First-principles data

MnCu [P4/mmm]
functional: rMS-RPBEl
cell volume: 25.73 Å³
number of atoms in the cell: 2